Crystal	Symmetry	System	Method	Remark	Vacancy-induced change in total magnetic moment [μB]
KNi₂MnO₆	R3̄, #148	neutral vacancy on the O sublattice	r2SCAN+U	-	2
ordered NdGa₀.₅Al₀.₅O₃	P2₁/c, #14	neutral vacancy on the O sublattice	DFT-r2SCAN	4f moments left out	0.00